First-principles data

r²SCAN predicts that LaScS₃ (Pnma) (evaluated at temperature T = 600 K) has a frequency below which heat is carried (50%) of 60 cm-1 and a frequency below which heat is carried (90%) of 253 cm-1. r2SCAN+U predicts that Li2FeSiO4 (P21/c) (at 300 K) has a frequency below which heat is carried (50%) of 63 cm-1 and a frequency below which heat is carried (90%) of 158 cm-1. r²SCAN predicts that ordered Mg₀.₂₅Zn₀.₇₅S (P4̄3m) (evaluated at temperature T = 600 K) has a frequency below which heat is carried (50%) of 47 cm-1 and a frequency below which heat is carried (90%) of 96 cm-1. r²SCAN predicts that MgBeSn2P4 (I-4) (at 300 K) has a frequency below which heat is carried (50%) of 49 cm-1 and a frequency below which heat is carried (90%) of 103 cm-1. r2SCAN+rVV10 gives GeP₂Se₆ (R3) (evaluated at temperature T = 300 K) a frequency below which heat is carried (50%) of 35 cm-1 and a frequency below which heat is carried (90%) of 64 cm-1. r²SCAN predicts that ordered ZnSn₀.₅Ge₀.₅P₂ (I4̄) (evaluated at temperature T = 300 K) has a frequency below which heat is carried (50%) of 52 cm-1 and a frequency below which heat is carried (90%) of 88 cm-1. r²SCAN predicts that HfH2S (R3m) (at 600 K) has a frequency below which heat is carried (50%) of 88 cm-1 and a frequency below which heat is carried (90%) of 151 cm-1. r2SCAN+rVV10 gives ordered HgGeAs₁.₅P₀.₅ (C2) (evaluated at temperature T = 600 K) a frequency below which heat is carried (50%) of 35 cm-1 and a frequency below which heat is carried (90%) of 114 cm-1.